Calculated properties

Task: estimate the HSE06 result for Sc2TeS2 (Immm).
Answer: computed least direct gap 2.13 eV

Q: What does r2SCAN+rVV10 give for orthorhombic KLiNp2Se4 (Cmcm, #63)?
A: The mean Bader basin volume (K) is 21.9 Å³, the mean Bader basin volume (Li) is 3.5 Å³, the mean Bader basin volume (Np) is 22.3 Å³ and the mean Bader basin volume (Se) is 37.8 Å³.

Task: estimate the r2SCAN+rVV10 result for tetragonal Ag2Na2S4Ti (I-42m, #121).
Answer: gap slope with pressure 5.3 meV/GPa, computed gap slope with log volume -0.16 eV, computed least direct gap slope with log volume -0.68 eV and hydrostatic bulk modulus 29.6 GPa

Q: What does r2SCAN give for hexagonal Ga2Y (P6/mmm, #191)?
A: The colour CIELAB (L*) is 74, the colour CIELAB (a*) is -2, the colour CIELAB (b*) is 4 and the colour CIELAB (C*) is 4.

Q: What does r2SCAN give for orthorhombic Al4AuCuSr2 (Amm2, #38)?
A: The mean interband ε2 from 800 to 2500 nm is 26.

Q: What does r2SCAN give for In3GaP3Sb (Pmm2)?
A: The computed band gap is 0.20 eV.

Task: estimate the r2SCAN+rVV10 result for the (11-1) face of monoclinic NaOH·H2O (C2/m, #12) (remark: perhaps lowered by a distortion).
Answer: surface energy 0.19 J/m2

Q: What does r2SCAN give for monoclinic B2BaMgO5 (P2_1/c, #14)?
A: The vibrational free energy (50 K) is 97 meV/atom, the vibrational free energy (100 K) is 96 meV/atom, the vibrational free energy (200 K) is 87 meV/atom, the vibrational free energy (298 K) is 73 meV/atom, the vibrational free energy (600 K) is -2 meV/atom and the vibrational free energy (1000 K) is -152 meV/atom.

Q: What does PBEsol+DMFT at 600 K with a fixed double counting, paramagnetic give for tetragonal As4Fe4Li3 (P4mm, #99) (double counting: fixed, kelvin: 600)?
A: The paramagnet's gap by DMFT is 0.0 eV, the mass enhancement by DMFT is 3.30, the electronic heat capacity coefficient γ by DMFT, per formula unit is 70.2 mJ/(mol K²), the paramagnet's largest lasting local moment along one axis by DMFT is 1.40 μB and the largest instantaneous local moment along one axis by DMFT is 2.18 μB.

Q: What does HSE06 give for a Cu_{Sc} center in wolframite-type scandium tantalate (1 in every 4 substituted)?
A: The lattice constant a is 4.746 Å, the lattice constant b is 5.649 Å, the lattice constant c is 5.079 Å, the mean distance from the doped site to its 6 nearest neighbours is 2.023 Å and the change in volume per atom is -2.344 %.

Task: estimate the r2SCAN with HSE06 band edges result for interstitial P in chalcopyrite InGaP2 (I-42d).
Answer: zero phonon line (hole capture at charge 0) 0.99 eV and relaxation energy (hole capture at charge 0) 0.76 eV

Task: estimate the r2SCAN result for tetragonal Fe2InMn (P4/mmm, #123).
Answer: energy of formation 0.12 eV/atom